DFT results

Within r2SCAN+rVV10, monoclinic SrBi2O4 (C2/m) is found to have a one-dimensional rms displacement of Sr atoms at 0 K of 0.042 Å, a one-dimensional rms displacement of Bi atoms at 0 K of 0.033 Å and a one-dimensional rms displacement of O atoms at 0 K of 0.064 Å.